Boltzmann equation in PET-OMAD (on a structure that the potential relaxed and DFT didn't) gives HfO2 (space group Pnma) (temperature: 300) a direction-averaged lattice thermal conductivity at 300 K from the phonon BTE with a machine-learning interatomic potential of 13.88 W/(m·K). When HfO2 (phase not stated) is measured, the thermal conductivity is 1.1 W/(m K) (298 K). Boltzmann equation in PET-MAD, on a structure that the potential relaxed and DFT didn't gives AgYF4 (space group I41/amd) (temperature: 300) a direction-averaged lattice thermal conductivity at 300 K from the phonon BTE with a machine-learning interatomic potential of 2.53 W/(m·K), a largest principal value of the lattice thermal conductivity tensor at 300 K (machine learning interatomic potential, phonon BTE) of 2.63 W/(m·K), a min. principal κ_L (300 K, BTE, MLIP) of 2.48 W/(m·K), a ratio of maximum to minimum directional lattice thermal conductivity at 300 K from the Boltzmann transport equation with a machine learning interatomic potential of 1.06, a mean lattice contribution to the thermal conductivity at 300 K with all elements monoisotopic (Boltzmann equation, machine-learnt potential) of 2.53 W/(m·K) and an average phonon linewidth-to-frequency ratio at 300 K from the Boltzmann transport equation with a machine-learned interatomic potential of 5.9 %. Boltzmann equation in PET-MAD, on a structure that the potential relaxed and DFT didn't gives KPt2S3 (space group R-3m) (temperature: 300) a direction-averaged lattice thermal conductivity at 300 K from the phonon BTE with a machine-learning interatomic potential of 2.90 W/(m·K), a largest principal value of the lattice thermal conductivity tensor at 300 K (machine learning interatomic potential, phonon BTE) of 4.05 W/(m·K), a min. principal κ_L (300 K, BTE, MLIP) of 0.61 W/(m·K), a ratio of maximum to minimum directional lattice thermal conductivity at 300 K from the Boltzmann transport equation with a machine learning interatomic potential of 6.63, a mean lattice contribution to the thermal conductivity at 300 K with all elements monoisotopic (Boltzmann equation, machine-learnt potential) of 2.93 W/(m·K) and an average phonon linewidth-to-frequency ratio at 300 K from the Boltzmann transport equation with a machine-learned interatomic potential of 1.7 %. Boltzmann equation in PET-OMat (on a structure that the potential relaxed and DFT didn't) predicts that PaNiIn (space group F-43m) (temperature: 300) has a direction-averaged lattice thermal conductivity at 300 K from the phonon BTE with a machine-learning interatomic potential of 6.60 W/(m·K), a largest principal value of the lattice thermal conductivity tensor at 300 K (machine learning interatomic potential, phonon BTE) of 6.60 W/(m·K), a min. principal κ_L (300 K, BTE, MLIP) of 6.60 W/(m·K), a ratio of maximum to minimum directional lattice thermal conductivity at 300 K from the Boltzmann transport equation with a machine learning interatomic potential of 1.00, a mean lattice contribution to the thermal conductivity at 300 K with all elements monoisotopic (Boltzmann equation, machine-learnt potential) of 6.70 W/(m·K) and an average phonon linewidth-to-frequency ratio at 300 K from the Boltzmann transport equation with a machine-learned interatomic potential of 1.2 %.